DFT results

## cubic perovskite CsCdF3
DFT-PBEsol results
volume of the unit cell: 88.56 Å³
number of formula units Z: 1
volume per atom: 17.71 Å³

## iron cobalt fluoride (FeCoF4) (space group Cmmm, #65)
vdW-DF-C09 results
unit-cell volume (Z = 2): 139.6 Å³

## Ca4Mg2Te5S (space group C2/m)
DFT-PBEsol results
unit-cell volume: 673.0 Å³
number of formula units Z: 2

## Ti2TaAlIr4Pt8 (space group Fmm2, #42)
DFT (r2SCAN) results
cell volume: 951.7 Å³
number of atoms in the cell: 64

## NaLuRuH6 (space group F-43m)
DFT (r2SCAN) results
unit cell volume (Z = 4): 326.2 Å³

## K2Mg(O2)2 (space group I-42d, #122)
DFT (r2SCAN) results
volume of the unit cell (Z = 4): 409.4 Å³

## CsBiGe2O6 (space group Pm, #6)
DFT (r2SCAN) results
unit cell volume: 176.5 Å³
number of formula units Z: 1

## AgGe2Te3 (space group Immm, #71)
r²SCAN+rVV10 results
conventional cell volume: 302.0 Å³
number of formula units Z: 2

## intermetallic Nb4Al3 (space group I4/mmm, #139)
DFT (r2SCAN) results
unit cell volume (14 atoms): 243.4 Å³

## W23Si44Bi8As2 (space group Pmmm, #47)
DFT (r2SCAN) results
cell volume: 1207 Å³
number of formula units Z: 1

## In2AlP2As (space group P3m1, #156)
DFT (r2SCAN) results
unit cell volume (Z = 1): 148.6 Å³
volume per atom: 24.76 Å³

## chromium titanium sulfide (Cr2TiS4) (space group C2/m, #12)
DFT (r2SCAN) results
volume of the unit cell: 245.4 Å³
number of atoms in the cell: 14

## intermetallic Nb2Ti4Cu3 (space group P-3m1, #164)
SevenNet-l3i5 (machine-learned potential) results
unit cell volume (Z = 1): 139.5 Å³
volume per atom: 15.49 Å³

## RbAlSbH (space group P63mc)
HSEsol results
conventional cell volume (Z = 2): 214.1 Å³
volume per atom: 26.76 Å³

## CsK2AgO2 (space group I4/mmm)
HSE12s results
unit cell volume: 287.5 Å³
number of atoms in the cell: 12

## intermetallic BaAu2Sn (space group R-3m, #166)
DFT (r2SCAN) results
unit cell volume (hexagonal axes, 12 atoms): 335.0 Å³

## manganese zinc nitride (Mn3ZnN) (space group Pm-3m, #221)
PET-OMat-S (machine-learned potential) results
unit-cell volume (Z = 1): 54.81 Å³

## AlCuSSe (space group C2/m, #12)
PET-OMAD-S (machine-learned potential) results
conventional cell volume (Z = 4): 286.0 Å³
volume per atom: 17.88 Å³

## ZrPtS3Se (space group Cm, #8)
r²SCAN+D3(BJ) results
cell volume V (24 atoms): 502.7 Å³
volume per atom: 20.95 Å³

## lithium silver chromium oxide (LiAgCrO4) (space group I-4, #82)
hybrid DFT (HSE06) results
unit cell volume: 210.1 Å³
number of formula units Z: 2

## NaAlHfPbO6 (space group R3)
DFT (r2SCAN) results
cell volume V (hexagonal axes): 355.5 Å³
number of atoms in the cell: 30

## Ca2CuSe3 (space group Cmc21)
DFT (r2SCAN) results
volume of the unit cell (Z = 16): 2292 Å³
volume per atom: 23.87 Å³

## calcium mercury antimonide (CaHg2Sb2) (space group P-3m1, #164)
DFT (LDA) results
cell volume V: 135.9 Å³
number of atoms in the cell: 5
volume per atom: 27.17 Å³

## SnRu6Mo12Se24 (space group P1)
r²SCAN+rVV10 results
unit cell volume (43 atoms): 909.0 Å³

## Zn2SeTe (space group P3m1, #156)
DFT-PBEsol results
unit cell volume: 100.6 Å³
number of atoms in the cell: 4

## intermetallic La2Y3Ru2 (space group C2/c, #15)
hybrid DFT (HSE06) results
volume of the unit cell (Z = 4): 774.5 Å³

## intermetallic WCu2 (space group I4/mmm, #139)
HSEsol results
volume of the conventional unit cell (6 atoms): 76.66 Å³

## radium lanthanum protactinium oxide (Ra2LaPaO6) (space group Fm-3m, #225)
DFT (r2SCAN) results
unit cell volume: 753.6 Å³
number of formula units Z: 4

## AlGa3N2Sb2 (space group P3m1, #156)
r²SCAN-L results
volume of the unit cell: 154.5 Å³
number of formula units Z: 1
volume per atom: 19.32 Å³

## Mo2S3Te (space group P2/m, #10)
PET-OMat-S+D3(BJ) (machine-learned potential) results
conventional cell volume: 228.6 Å³
number of formula units Z: 2

## wurtzite-stannite MgCu2SiS4
r²SCAN+D4 results
unit cell volume (Z = 2): 294.6 Å³
volume per atom: 18.41 Å³

## palladium aluminum germanide (Pd8Al2Ge) (space group C2/m, #12)
DFT (r2SCAN) results
unit cell volume (22 atoms): 327.1 Å³